{"formula": "orthorhombic SmMnSi2", "sg": "Cmcm", "xc": "r²SCAN", "unit cell volume (16 atoms) [Å³]": 287.2}
{"formula": "orthorhombic Hf2Ni8As3P", "sg": "Amm2", "xc": "GGA-PBEsol", "unit cell volume [Å³]": 352.8, "number of formula units Z": 2}
{"formula": "CoAg8", "sg": "I4/mmm", "xc": "EAM (force field)", "conventional cell volume (18 atoms) [Å³]": 296.0}
{"formula": "BaRu2Sn2B", "sg": "P4/mmm", "xc": "r²SCAN", "unit cell volume (Z = 1) [Å³]": 123.1}
{"formula": "hexagonal cesium copper tribromide", "sg": "P6_3/mmc", "xc": "GGA-PBEsol", "remark": "doubtful", "cell volume V [Å³]": 287.3, "number of atoms in the cell": 10}
{"formula": "orthorhombic NbPtSi2", "sg": "Pmmm", "xc": "GGA-PBE", "volume of the conventional unit cell (Z = 1) [Å³]": 59.51}
{"formula": "tetragonal HfRh2Cu", "sg": "P4/mmm", "xc": "r²SCAN+SOC", "volume of the conventional unit cell [Å³]": 58.26, "number of atoms in the cell": 4}
{"formula": "cubic Ba2LaRuO6", "sg": "Fm-3m", "xc": "GGA-PBEsol", "remark": "not the ground state", "unit cell volume (Z = 4) [Å³]": 617.5}
{"formula": "tetragonal Na2HgSiS4", "sg": "I-4", "xc": "r²SCAN+rVV10", "unit cell volume (Z = 2) [Å³]": 380.0}
{"formula": "orthorhombic TaAl", "sg": "Cmcm", "xc": "GGA-PBEsol", "volume of the conventional unit cell [Å³]": 130.9, "number of atoms in the cell": 8}
{"formula": "orthorhombic YZnNiGe2", "sg": "F222", "xc": "PET-OMat-S (machine-learned potential)", "volume of the conventional unit cell (Z = 4) [Å³]": 342.2}
{"formula": "tetragonal RbCsAu4P2", "sg": "I-4m2", "xc": "DFT-LDA", "volume of the conventional unit cell [Å³]": 487.4, "number of formula units Z": 2}
{"formula": "tetragonal HfPt6Ga", "sg": "P4/mmm", "xc": "HISS", "unit-cell volume [Å³]": 122.4, "number of formula units Z": 1}
{"formula": "tetragonal Ti2ReB2", "sg": "P4/mbm", "xc": "r²SCAN", "cell volume [Å³]": 111.2, "number of atoms in the cell": 10}
{"formula": "Heusler TiFe2Si", "xc": "rev-vdW-DF2", "cell volume V (Z = 4) [Å³]": 181.5, "volume per atom [Å³]": 11.35}
{"formula": "orthorhombic PaCo5H2", "sg": "Cmmm", "xc": "r²SCAN", "conventional cell volume (16 atoms) [Å³]": 175.8}